Simulation summary

At the r2SCAN+U+rVV10 level, MnAuCl4 (C2/c) shows an energy above hull of 155 meV/atom, a density of 3.86 g/cm³ and a formation energy with spin-orbit coupling of -0.828 eV/atom. At the DFT-LDA level, ZrNbO4 (R-3m) shows a lowest optical phonon at the zone centre (negative if imaginary) of 123.2 cm⁻¹.